Calculated properties

formula	space group	case	theory	product of resistivity and electron mean free path along the c direction [10⁻¹⁶ Ω m²]
rhombohedral Ti2Nb3	#166	in the Ti2W3 lattice	r²SCAN	8.294